## triclinic CoFO4S (P-1)
r2SCAN+U results
isochoric molar heat capacity at 50 K: 17.5 J/(mol K)
isochoric molar heat capacity at 100 K: 49.7 J/(mol K)
isochoric molar heat capacity at 200 K: 93.1 J/(mol K)
isochoric molar heat capacity at 298 K: 117.6 J/(mol K)
isochoric molar heat capacity at 600 K: 152.6 J/(mol K)
isochoric molar heat capacity at 1000 K: 165.2 J/(mol K)

## cubic Ca6InO8 (Fm-3m)
r2SCAN meta-GGA results
isochoric molar heat capacity at 50 K: 32 J/(mol K)
isochoric molar heat capacity at 100 K: 126 J/(mol K)
isochoric molar heat capacity at 200 K: 262 J/(mol K)
isochoric molar heat capacity at 298 K: 316 J/(mol K)
isochoric molar heat capacity at 600 K: 358 J/(mol K)
isochoric molar heat capacity at 1000 K: 369 J/(mol K)

## monoclinic magnesium wolframate (MgWO4) (C2/c)
r2SCAN+rVV10 results
isochoric molar heat capacity at 50 K: 15.6 J/(mol K)
isochoric molar heat capacity at 100 K: 42.0 J/(mol K)
isochoric molar heat capacity at 200 K: 84.0 J/(mol K)
isochoric molar heat capacity at 298 K: 107.4 J/(mol K)
isochoric molar heat capacity at 600 K: 135.0 J/(mol K)
isochoric molar heat capacity at 1000 K: 144.0 J/(mol K)
lab value: MgWO4 (monoclinic, P2/c): heat capacity = 109.14 J/(mol K) (298.15 K)

## FeRhF6 (R-3)
r2SCAN+U results
isochoric molar heat capacity at 50 K: 23.2 J/(mol K)
isochoric molar heat capacity at 100 K: 70.4 J/(mol K)
isochoric molar heat capacity at 200 K: 132.8 J/(mol K)
isochoric molar heat capacity at 298 K: 161.6 J/(mol K)
isochoric molar heat capacity at 600 K: 188.8 J/(mol K)
isochoric molar heat capacity at 1000 K: 195.2 J/(mol K)

## Ca5Si3 (I4/mcm)
r2SCAN meta-GGA results
isochoric molar heat capacity at 50 K: 45.6 J/(mol K)
isochoric molar heat capacity at 100 K: 120.0 J/(mol K)
isochoric molar heat capacity at 200 K: 172.8 J/(mol K)
isochoric molar heat capacity at 298 K: 186.4 J/(mol K)
isochoric molar heat capacity at 600 K: 196.0 J/(mol K)
isochoric molar heat capacity at 1000 K: 198.4 J/(mol K)

## BaCu8P4 (I4/m)
r2SCAN meta-GGA results
isochoric molar heat capacity at 50 K: 107 J/(mol K)
isochoric molar heat capacity at 100 K: 203 J/(mol K)
isochoric molar heat capacity at 200 K: 278 J/(mol K)
isochoric molar heat capacity at 298 K: 302 J/(mol K)
isochoric molar heat capacity at 600 K: 318 J/(mol K)
isochoric molar heat capacity at 1000 K: 322 J/(mol K)

## tetragonal N2TeTh2 (I4/mmm)
r2SCAN meta-GGA results
isochoric molar heat capacity at 50 K: 39.5 J/(mol K)
isochoric molar heat capacity at 100 K: 65.5 J/(mol K)
isochoric molar heat capacity at 200 K: 92.5 J/(mol K)
isochoric molar heat capacity at 298 K: 106.0 J/(mol K)
isochoric molar heat capacity at 600 K: 119.0 J/(mol K)
isochoric molar heat capacity at 1000 K: 122.5 J/(mol K)

## Ba(OH)2·3H2O (Pnma)
r2SCAN+rVV10 results
isochoric molar heat capacity at 50 K: 34 J/(mol K)
isochoric molar heat capacity at 100 K: 81 J/(mol K)
isochoric molar heat capacity at 200 K: 133 J/(mol K)
isochoric molar heat capacity at 298 K: 168 J/(mol K)
isochoric molar heat capacity at 600 K: 231 J/(mol K)
isochoric molar heat capacity at 1000 K: 274 J/(mol K)

## monoclinic C6H4CuN6O2 (P21/m)
r2SCAN+rVV10 results
isochoric molar heat capacity at 50 K: 48 J/(mol K)
isochoric molar heat capacity at 100 K: 95 J/(mol K)
isochoric molar heat capacity at 200 K: 156 J/(mol K)
isochoric molar heat capacity at 298 K: 207 J/(mol K)
isochoric molar heat capacity at 600 K: 325 J/(mol K)
isochoric molar heat capacity at 1000 K: 395 J/(mol K)

## cubic Lu2MgS4 (Fd-3m)
r2SCAN meta-GGA results
isochoric molar heat capacity at 50 K: 39.9 J/(mol K)
isochoric molar heat capacity at 100 K: 93.1 J/(mol K)
isochoric molar heat capacity at 200 K: 143.5 J/(mol K)
isochoric molar heat capacity at 298 K: 159.6 J/(mol K)
isochoric molar heat capacity at 600 K: 170.8 J/(mol K)
isochoric molar heat capacity at 1000 K: 172.9 J/(mol K)

## tetragonal GeO8Zr3 (I-42m)
r2SCAN meta-GGA results
isochoric molar heat capacity at 50 K: 23 J/(mol K)
isochoric molar heat capacity at 100 K: 79 J/(mol K)
isochoric molar heat capacity at 200 K: 169 J/(mol K)
isochoric molar heat capacity at 298 K: 220 J/(mol K)
isochoric molar heat capacity at 600 K: 274 J/(mol K)
isochoric molar heat capacity at 1000 K: 289 J/(mol K)

## tetragonal CoO3PScSr2 (P4/nmm)
r2SCAN meta-GGA results
isochoric molar heat capacity at 50 K: 36.0 J/(mol K)
isochoric molar heat capacity at 100 K: 88.0 J/(mol K)
isochoric molar heat capacity at 200 K: 144.8 J/(mol K)
isochoric molar heat capacity at 298 K: 168.8 J/(mol K)
isochoric molar heat capacity at 600 K: 190.4 J/(mol K)
isochoric molar heat capacity at 1000 K: 196.0 J/(mol K)